DFT results

| Crystal | Space group | System | Theory | Remark | Result |
|---|---|---|---|---|---|
| MgNiBN | P4/nmm, No. 129 | - | DFT (r2SCAN) | - | reflectance (450 nm) 43 %; reflectance (550 nm) 43 %; reflectance (633 nm) 41 %; reflectance (650 nm) 40 % |
| Ti₂SiGeO₈ | I4̄m2, No. 119 | - | rVV10 | - | volume 10.5 Å³/atom |
| trimanganese tellurate | R3̄, No. 148 | - | r2SCAN+U | - | bulk over shear modulus 2.53; longitudinal sound speed 6.12 km/s; transverse sound speed 3.12 km/s; mean sound speed 3.49 km/s; Debye temperature 451 K; minimum lattice thermal conductivity 1.3 W/(m K) |
| Zr2Ni2GaSb | I-42d | - | PET-OMat-S (machine-learned potential) | - | formation energy -0.70 eV/atom |
| SrNb5O8 | P4/m | Ta substituting for Nb (4-fold site), 1 in 10 | PET-MAD-S 1.6 (machine-learned potential) | - | substitution energy -0.01 eV |
| La6P3OS2 | C2/m | - | r2SCAN+rVV10 | - | resistivity times mean free path along worst axis 26.6 ×10⁻¹⁶ Ω m² |
| amorphous ZnO-Ga₂O₃-SiO₂-SnO₂ (molar ratio 45.5:13.6:23.9:17) | - | - | DFT (r2SCAN) | a learned potential made the glass | static dielectric constant 10.143 |
| Ba2Sc2O5 | Pbam | - | diffusion Monte Carlo on cohesion (with LDA's fixed nodes, against r2SCAN+rVV10) | - | correction by diffusion Monte Carlo to the cohesive energy -0.25 eV per atom |